Calculated properties

crystal & symmetry & functional & unit-cell volume (hexagonal axes, Z = 6) [Å³] \\
\hline
MnTcO3 & R-3 & DFT-r2SCAN & 333.9 \\